First-principles data

## Mo1 Os4 Ru3 (P-6m2)
DFT (r2SCAN) results
volume of the conventional unit cell: 111.9 Å³
number of formula units Z: 1
volume per atom: 13.99 Å³

## Al2 Fe1 Mn1 (Fm-3m)
WC results
volume of the conventional unit cell (Z = 4): 193.9 Å³
volume per atom: 12.12 Å³

## C2 Cr1 U1 (Pnma)
DFT (r2SCAN) results
volume of the conventional unit cell (Z = 4): 187.5 Å³

## Al3PAsSb (P3m1)
PET-MAD-S 1.6 (machine-learned potential) results
volume of the conventional unit cell: 145.0 Å³
number of formula units Z: 1
volume per atom: 24.17 Å³

## bismuth oxytelluride (I4/mmm)
DFT-PBEsol results
volume of the conventional unit cell: 198.8 Å³
number of formula units Z: 2

## BaCa2Al (P4/mmm)
HISS+SOC results
volume of the conventional unit cell: 156.3 Å³
number of formula units Z: 1
volume per atom: 39.07 Å³

## Fe3 Mn1 N4 (P-43m)
PET-OMat-S (machine-learned potential) results
volume of the conventional unit cell: 75.74 Å³
number of formula units Z: 1

## Hg2 Mg1 S1 Te2 (Cm)
DFT (r2SCAN) results
volume of the conventional unit cell: 375.6 Å³
number of atoms in the cell: 12

## B2 PdCu (Pm-3m)
MEAM (force field) results
volume of the conventional unit cell: 25.41 Å³
number of atoms in the cell: 2

## YPt2Ge (P63/mmc)
DFT-PBEsol results
volume of the conventional unit cell: 145.8 Å³
number of atoms in the cell: 8

## As2 Ge6 Sn1 (P-3m1)
r2SCAN+rVV10 results
volume of the conventional unit cell: 207.5 Å³
number of formula units Z: 1

## Ag6AlSn3 (Cm)
DFT (r2SCAN) results
volume of the conventional unit cell: 405.5 Å³
number of atoms in the cell: 20

## Ca1 Ni4 P2 (P42/mnm)
r2SCAN+rVV10 results
volume of the conventional unit cell (Z = 2): 176.4 Å³

## CdZn3S2Se2 (P3m1)
Stillinger-Weber (force field) results
volume of the conventional unit cell: 178.9 Å³
number of formula units Z: 1
volume per atom: 22.37 Å³

## germanium carbide (P3m1)
DFT (r2SCAN) results
remark: doubtful: the cell isn't fully relaxed
volume of the conventional unit cell (28 atoms): 333.3 Å³

## Br6 K3 Na1 V1 (R-3m)
r2SCAN+U+rVV10 results
volume of the conventional unit cell (hexagonal axes): 1079 Å³
number of formula units Z: 3

## Ir1 Rb1 S2 (R3m)
DFT (r2SCAN) results
volume of the conventional unit cell (hexagonal axes): 254.8 Å³
number of atoms in the cell: 12

## Ag2 Cu1 In1 (P4/mmm)
PET-OMAD-S (machine-learned potential) results
volume of the conventional unit cell (Z = 1): 65.59 Å³

## Pt3 Ru5 (Pmm2)
DFT-PBE results
volume of the conventional unit cell: 115.8 Å³
number of atoms in the cell: 8

## Co3 Ge5 Y2 (C2/c)
DFT-PBE results
volume of the conventional unit cell (40 atoms): 655.2 Å³

## Ag1 Al8 Cu1 W2 (P312)
EAM (force field) results
remark: doubtful: it relaxed to a cell whose proportions differ from the given one's by over 8%
volume of the conventional unit cell: 198.0 Å³
number of atoms in the cell: 12

## Ge1 H8 O16 Si3 Sr4 (C2)
DFT (r2SCAN) results
volume of the conventional unit cell: 705.3 Å³
number of formula units Z: 2
volume per atom: 11.02 Å³

## Po1 Tl1 (Fm-3m)
DFT (r2SCAN) results
volume of the conventional unit cell (8 atoms): 279.8 Å³

## TeO3 (R-3c)
PET-MAD-S 1.6 (machine-learned potential) results
volume of the conventional unit cell (hexagonal axes): 277.3 Å³
number of atoms in the cell: 24